{"formula": "BaZnTeO3Cl2", "sg": "Pnma, No. 62", "xc": "r²SCAN", "convex hull distance ΔE_hull [meV per atom]": 0.0, "cohesive energy per atom [eV atom⁻¹]": 4.05, "theoretical density [g/cm3]": 4.42, "ΔE_f with SOC [eV atom⁻¹]": -1.931}
{"formula": "PtHfS3Se", "sg": "Pm, No. 6", "xc": "MS-PBEl", "CBM effective mass [m_0]": 0.47}
{"formula": "LiPdSn4", "sg": "I4/mcm", "case": "(110) surface", "xc": "r²SCAN+rVV10", "surface energy per unit area [J/m2]": 0.7}
{"formula": "Ba3Si4", "sg": "P42/mnm, No. 136", "xc": "r²SCAN", "mean linear expansion coefficient α at 100 K [ppm/°C]": 10.2, "mean linear expansion coefficient α at 200 K [ppm/°C]": 12.4, "mean linear expansion coefficient α at 300 K [ppm/°C]": 13.0, "mean linear expansion coefficient α at 400 K [ppm/°C]": 13.2, "mean linear expansion coefficient α at 500 K [ppm/°C]": 13.2, "mean linear expansion coefficient α at 700 K [ppm/°C]": 13.1}
{"formula": "GaIr2Mn2Ti2Si", "sg": "P-4m2, No. 115", "xc": "r²SCAN", "Ti 3d orbital occupancy per atom": 2.9, "barycentre of the filled part of the Ti 3d band referenced to the Fermi energy [eV]": -2.92, "Mn 3d orbital occupancy per atom": 6.0, "barycentre of the filled part of the Mn 3d band referenced to the Fermi energy [eV]": -1.75, "Ir 5d orbital occupancy per atom": 8.0, "barycentre of the filled part of the Ir 5d band referenced to the Fermi energy [eV]": -4.09}
{"formula": "GaAsO4", "sg": "F-43m", "xc": "PBEsol", "remark": "doubtful", "hole conductivity effective mass (directional harmonic mean) [m_0]": 2.236}
{"formula": "In5Zn2Mg3N5S5", "sg": "Pmc21, No. 26", "xc": "derived from HSE06 and from an estimate of the branch point (r²SCAN)", "shifted BPE referenced to the bottom of the conduction band [eV]": 0.33}
{"formula": "Ti2VHfN4", "sg": "Pmm2, No. 25", "xc": "r²SCAN", "theoretical density [g/cm3]": 8.057, "mean nearest-neighbour (NN) spacing [Å]": 2.121, "unit-cell parameter a [Å]": 2.953, "cell length b [Å]": 5.220, "lattice constant c [Å]": 5.097, "⟨d⟩ from the V site to its 6 NNs [Å]": 2.132}
{"formula": "Ba2ZnInN", "sg": "P21/m", "xc": "r²SCAN+rVV10", "reflection dip wavelength λ_dip [nm]": 420, "R_min at the reflectivity dip [%]": 26}
{"formula": "Y5Sc4Ga4", "sg": "I4/m", "xc": "r²SCAN", "calculated E_g [eV]": 0.0}
{"formula": "Tl3Ce2ZrSe6", "sg": "C2/m", "xc": "r²SCAN+rVV10", "convex hull distance ΔE_hull [meV per atom]": 52, "cohesive energy per atom [eV atom⁻¹]": 4.57, "theoretical density [g/cm3]": 6.93, "ΔE_f with SOC [eV atom⁻¹]": -1.367}
{"formula": "Cr3NiO6", "sg": "R3, No. 146", "xc": "r²SCAN+U", "magnetization M [Bohr magnetons per atom]": 0.0}